First-principles data

Formula; Symmetry; Case; Theory; Result; experiment
Sn3Se2S4; -; Ga substituting for Sn (site 1 of 2) in a sheet, 1 in 12; DFT-PBE; "unit-cell parameter a 6.449 Å; lattice constant b 11.24 Å; thickness t measured between outermost atomic centres 3.303 Å; average of the 6 shortest interatomic distances from the doping site 2.565 Å; relative variation of the area per atom -1.151 %"; -
hcp Re; P63/mmc; +1.2% biaxial strain in the (0001) plane; DFT-PBEsol; "unit-cell parameter a 2.784 Å; c lattice constant 4.404 Å; calculated density 20.92 g/cm³; mean nearest-neighbour (NN) spacing 2.726 Å; shortest Re–neighbor distance in the first coordination shell 2.726 Å; maximum first-shell bond length around rhenium 2.784 Å"; "unstrained Re (hex, P63/mmc): density = 21 g/cm³; unstrained Re (hexagonal, P63/mmc): a = 2.757, c = 4.463 Å"
antifluorite lithium sulphide; Fm-3m; 15 GPa; DFT-PBEsol; "unit-cell parameter a 5.240 Å; calculated density 2.121 g/cm³; mean nearest-neighbour (NN) spacing 2.269 Å; shortest Li–neighbor distance in the first coordination shell 2.269 Å; maximum first-shell bond length around lithium 2.269 Å; volume change -20.47 %"; "Li2S (Fm-3m) at ambient pressure: density = 1.66 g/cm³ (given as specific gravity); Li2S (fluorite, Fm-3m) at ambient pressure: a = 5.719 Å"
Ti2AlN; P6_3/mmc; S at the N position, on 1 of 8 sublattice sites; DFT-PBEsol; "unit-cell parameter a 3.004 Å; c lattice constant 13.58 Å; average of the 6 shortest interatomic distances from the doping site 2.228 Å; ΔV_atom/V_atom 3.027 %"; -
OsO2 (osmium(IV) oxide); P4_2/mnm; 2.5 GPa; DFT-PBEsol; "unit-cell parameter a 4.456 Å; c lattice constant 3.189 Å; calculated density 11.66 g/cm³; mean nearest-neighbour (NN) spacing 1.947 Å; shortest Os–neighbor distance in the first coordination shell 1.947 Å; maximum first-shell bond length around osmium 1.998 Å"; OsO2 (tetragonal, P42/mnm) at ambient pressure: a = 4.51, c = 3.19 Å, density = 11.4 g/cm³ (298 K)
Mg3ZnO4; I4/mmm; +3.6% isotropic strain within the (001) plane; DFT-PBEsol; "unit-cell parameter a 4.378 Å; c lattice constant 8.251 Å; calculated density 4.248 g/cm³; mean nearest-neighbour (NN) spacing 2.059 Å; shortest O–neighbor distance in the first coordination shell 2.047 Å; maximum first-shell bond length around oxygen 2.189 Å"; -
AlB2-type yttrium diboride; -; -; DFT-PBEsol; "unit-cell parameter a 3.274 Å; c lattice constant 3.820 Å; calculated density 5.175 g/cm³; mean nearest-neighbour (NN) spacing 2.156 Å"; a = 3.298, c = 3.843 Å (hexagonal), density = 5.07 g/cm³ (AlB2 type, calculated from lattice constants, X-ray density)
GaAlSb2; C222; -; DFT-r2SCAN; "unit-cell parameter a 3.191 Å; lattice constant b 7.664 Å; c lattice constant 7.681 Å; calculated density 6.015 g/cm³; mean nearest-neighbour (NN) spacing 2.811 Å"; -